First-principles data

[PBEsol] IrScSi3 (space group I4mm): volume of the unit cell = 160.4 Å³, number of atoms in the cell = 10